1. Sr6ZnIr2O12 (space group C2/m): r2SCAN zinc electric field gradient (V$_{zz}$) -6.14 ×10²¹ V/m², quadrupole asymmetry parameter for zinc 0.02, Zn quadrupolar coupling magnitude 18.1 MHz, highest pure quadrupole resonance frequency of zinc 5.43 MHz
2. Ga$_{5}$As$_{3}$Te$_{3}$ (space group Pmm2): r2SCAN magnetic moment 0.0 μB/atom
3. Sr$_{2}$CuIn$_{3}$ (space group Cm): PBEsol formation energy -0.4 eV/atom
4. chalcopyrite CuInSe2 (space group I-42d), +1.6% uniaxial strain along [110]: r2SCAN E$_{strain}$ 1.238 meV atom⁻¹, uniaxial stress (tension positive) 1.011 GPa
5. VWMn$_{4}$ (space group F$\bar{4}$3m): r2SCAN vanadium electric field gradient (V$_{zz}$) -1.44 ×10²¹ V/m², quadrupole asymmetry parameter for vanadium 0.74, V quadrupolar coupling magnitude 1.81 MHz, highest pure quadrupole resonance frequency of vanadium 0.366 MHz, tungsten electric field gradient (V$_{zz}$) -7.35 ×10²¹ V/m², quadrupole asymmetry parameter for tungsten 0.34
6. Pd$_{2}$AgZn$_{9}$ (space group P4/mmm): r2SCAN g(E$_{F}$) 0.28 per eV per atom
7. C$_{7}$H$_{14}$F$_{3}$O$_{3}$STe$_{2}$ (space group P$\bar{1}$): r²SCAN+rVV10 cell volume per atom 11 Å3/atom
8. V3Fe (space group Pm-3n), (221) surface, no spin: PBEsol electron work function 4.0 eV
9. Li7VAs4 (space group C2/c): r²SCAN shifted to the HSE06 gap zero-frequency electronic refractive index 2.92, optical permittivity ε$_{opt}$ 8.52, real part of the complex refractive index at 589 nm 4.01, optical anisotropy Δn in the long-wavelength limit 0.076, birefringence at 589 nm 0.506, E$_{onset}$ (direct absorption, α = 1/μm) 1.87 eV
10. Pd$_{3}$Sn/ZnO(0001) Schottky junction: r2SCAN areal energy density of the interface 0.98 J/m^2
11. In4As3P (space group P-43m): r²SCAN+rVV10 and r²SCAN largest longitudinal piezoelectric stress constant 0.07 C m⁻², longitudinal d$_{max}$ 0.8 pC/N, max. shear d coefficient 1.4 pC/N, unsigned hydrostatic piezo coefficient d$_{h}$ 0.0 pC/N, highest longitudinal piezoelectric coefficient g 6.2 mV m/N, square of the maximum thickness-mode electromechanical coupling factor 0.0 %
12. Hg$_{5}$ZnSTe$_{5}$ (space group P3m1): r²SCANh (remark: doubtful: the run may have ended in a false, metastable or unconverged electronic or spin state) calculated VBM–CBM gap 0.2 eV
13. TiZrW$_{2}$Si$_{2}$ (space group I4mm): LDA cell volume per atom 16 Å3/atom
14. moncheite (platinum ditelluride), uniaxial [11$\bar{2}$0] strain of +0.5%: PBEsol electronic density of states near the Fermi level (within about 0.2 eV) 0.416 states/eV per atom, Fermi velocity averaged over the Fermi surface 5.801 10⁵ m/s, E$_{strain}$ 0.196 meV atom⁻¹, uniaxial stress (tension positive) 0.601 GPa
15. Y$_{2}$AgAl (space group P4/mmm): r2SCAN cell volume per atom 24 Å3/atom
16. Zn$_{3}$In$_{2}$F$_{8}$ (space group C2/m): r²SCAN+rVV10 ΔE$_{hull}$ 62 meV atom⁻¹, atomisation energy per atom 3.68 eV/atom, theoretical density 4.48 g cm⁻³